Task: estimate the DFT-PBE result for cubic perovskite lead metagermanate.
Answer: unit cell volume (5 atoms) 60.59 Å³

Q: What does PET-MAD-S 1.6 (machine-learned potential) give for orthorhombic V4AlB5 (Amm2)?
A: The unit cell volume (20 atoms) is 189.7 Å³.

Q: What does DFT-r2SCAN give for monoclinic Y6Zn4GaSn (C2/m)?
A: The conventional cell volume (Z = 2) is 560.1 Å³.

Q: What does vdW-DF-cx give for SiO2 (Cc)?
A: The unit cell volume (Z = 8) is 322.8 Å³.

Task: estimate the r2SCAN+rVV10 result for RbErZnS3 (Cmcm).
Answer: volume of the conventional unit cell 593.8 Å³ and number of atoms in the cell 24

Task: estimate the DFT-PBEsol result for hexagonal VSn2 (P6422).
Answer: cell volume (9 atoms) 171.4 Å³

Task: estimate the DFT-r2SCAN result for trigonal Fe4AlGe (P3m1).
Answer: unit cell volume 73.62 Å³, number of formula units Z 1 and volume per atom 12.27 Å³

Task: estimate the SevenNet-0 (machine-learned potential) result for RuCoPtNi (P4mm).
Answer: unit cell volume 50.40 Å³ and number of atoms in the cell 4